First-principles data

YHfPt4Ge2 [P-6m2] by LDA -> density of states within about 0.2 eV of the Fermi level 0.191 states/eV per atom
monoclinic Ge2Si9C [Cm, No. 8], neutral germanium-on-silicon antisite (GeSi) (site 1 of 5), supercell size: 48 atoms by GFN1-xTB (tight binding) -> calculated widest gap near the Fermi level 0.232 eV, calculated gap between filled and empty levels 0.232 eV
orthorhombic Ca2AgAu2 [Immm, No. 71] by r²SCAN -> field gradient Vzz (Ca) -1.20 ×10²¹ V/m², field gradient's asymmetry (Ca) 0.69, quadrupole coupling size (Ca) 1.19 MHz, highest NQR line (Ca) 0.241 MHz, field gradient Vzz (Ag) 12.4 ×10²¹ V/m², field gradient's asymmetry (Ag) 0.31
monoclinic Ni8As2P [C2/m, No. 12], ε_biax = -0.8% in the (001) plane by r²SCAN -> calculated band gap 0.00 eV
Sr2Bi2O2Se3 [C2/m], La on Sr's site by r²SCAN with HSE06 band edges -> transition level above valence band (+1/-1) 1.52 eV, transition level below conduction band (+1/-1) 0.17 eV
cubic Ca3Cu8 [Im-3m, No. 229] by r²SCAN -> formation energy -0.09 eV per atom
tetragonal K2AuCl4 [P4/mmm, No. 123] by HSE -> bulk modulus 12 GPa
Sr6GaN5 [P63/mcm], electrons by r²SCAN with spin–orbit coupling (remark: The undoped crystal's own electrons and holes change the coefficient by 10 μV/K or more up to 10¹⁸ per cm³ at 600 K and up to 10¹⁹ at 900 K, and the second set's often at heavier doping and lower temperature too. Those values hang on the gap, and on giving electrons and holes the same relaxation time. r2SCAN usually makes a gap too narrow. HSE06 gives these bands a gap of 1.17 eV) -> Seebeck coefficient at 300 K (doping 1e+18 per cm³) -354 μV/K, Seebeck coefficient at 300 K (doping 1e+19 per cm³) -169 μV/K, Seebeck coefficient at 300 K (doping 1e+20 per cm³) -53 μV/K
orthorhombic BaP4Te2 [Pnma, No. 62], selenium replacing phosphorus (SeP), Wyckoff position 4c at (0.1, 0.25, 0.67) by DD-RSH-CAM -> transition level above valence band (+1/-1) 1.06 eV, transition level below conduction band (+1/-1) 0.66 eV
CrPd3Pt4 [I4/mmm] by r²SCAN -> electrons per atom (filled shells, Cr 3d) 4.8, band centre from the Fermi level (filled shells, Cr 3d) -2.10 eV, electrons per atom (filled shells, Pd 4d) 9.2, band centre from the Fermi level (filled shells, Pd 4d) -2.88 eV, electrons per atom (filled shells, Pt 5d) 8.9, band centre from the Fermi level (filled shells, Pt 5d) -3.32 eV
KCuPuBr5 [C2/c] by r²SCAN+rVV10 -> calculated band gap 0.87 eV
Cu(111) on Nb2O5(110) (B-type pentoxide structure) by r²SCAN+rVV10 (remark: this method failed a lab check: a work of adhesion's change between two substrates) -> work of separation 0.96 J/m², work of adhesion (at most twice the metal's surface energy) 0.96 J/m², contact angle 119 degrees